Calculated properties

formula	space group	functional	remark	total spin moment per formula unit [μB]
CdSn$_2$O$_5$	Cmcm	HSE06	-	0.00
ilmenite-type NiMnO$_3$	-	HSE06	-	1.0
MnPd$_2$Li	Fm$\bar{3}$m	WC	-	4.4
orthoferrite SmFeO$_3$	-	BEEF-vdW	in its own antiferromagnetic order; 4f moments left out	0.00
KMnVF$_6$	P312	EV93	another spin order may be lower	7.00
CuNiMnS$_4$	Imma	r2SCAN	-	1.99
CaCo$_2$Si$_3$	I4/mmm	r2SCAN	-	0.00
LiHoSe$_2$	R$\bar{3}$m	r2SCAN+rVV10	4f moments left out	0.00
MnZn	I4$_1$22	r2SCAN	-	0.00
C15 HfCo2	Fd-3m	v2-sregTM	-	1.89
LaFeO$_3$	Imma	HSE12	-	0.00
Hg$_2$OsO$_6$	P4$_2$/mnm	r2SCAN	-	0.00